{"compound": "L10 PdAu", "space_group": "P4/mmm", "method": "r²SCAN", "absorption of a small sphere in water (400 to 700 nm) [μm²/μm³]": 20, "absorption of a small sphere in water (700 to 1350 nm) [μm²/μm³]": 5.2}
{"compound": "LaRhHg", "space_group": "#63", "method": "r²SCAN", "absorption of a small sphere in water (400 to 700 nm) [μm²/μm³]": 15, "absorption of a small sphere in water (700 to 1350 nm) [μm²/μm³]": 5.4}